First-principles data

1. La2Cu2Ga in Immm: DFT-r2SCAN states at the Fermi level per eV per atom of its element (La 5d) 1.48, states at the Fermi level per eV per atom of its element (La 4f) 0.15, states at the Fermi level per eV per atom of its element (Cu 3d) 0.12, states at the Fermi level per eV per atom of its element (Ga 4s) 0.063, states at the Fermi level per eV per atom of its element (Ga 4p) 0.58
2. LaRh6GeSi3 in P-6m2: DFT-r2SCAN states at the Fermi level per eV per atom of its element (La 5d) 0.35, states at the Fermi level per eV per atom of its element (La 4f) 0.042, states at the Fermi level per eV per atom of its element (Rh 4d) 0.36, states at the Fermi level per eV per atom of its element (Ge 4s) 0.054, states at the Fermi level per eV per atom of its element (Ge 4p) 0.13, states at the Fermi level per eV per atom of its element (Si 3p) 0.15
3. SrMg6Ni6 in Immm: DFT-r2SCAN states at the Fermi level per eV per atom of its element (Sr 4d) 0.64, states at the Fermi level per eV per atom of its element (Ni 3d) 0.66
4. LaPdGa6 in P4/mmm: DFT-r2SCAN states at the Fermi level per eV per atom of its element (La 5d) 0.40, states at the Fermi level per eV per atom of its element (La 4f) 0.14, states at the Fermi level per eV per atom of its element (Pd 4d) 0.11, states at the Fermi level per eV per atom of its element (Ga 4s) 0.063, states at the Fermi level per eV per atom of its element (Ga 4p) 0.21